Calculated properties

With r2SCAN, we obtain for W₂Rh₅Pt (space group Amm2, orthorhombic) a cell volume V of 227.8 Å³ and a number of atoms in the cell of 16.
With PBEsol, we obtain for SrLiZnAs₂ (space group I4̄m2, tetragonal) a unit cell volume of 202.2 Å³, a number of atoms in the cell of 10 and a volume per atom of 20.22 Å³.